Computed values

Within r²SCAN+D4, AlSbI5 (space group P-1) is found to have a volume of the unit cell of 585.8 Å³ and a number of atoms in the cell of 14.
Al2PAs (space group R3m) was studied in PBEsol, where its conventional cell volume (hexagonal axes, 12 atoms) equals 260.5 Å³.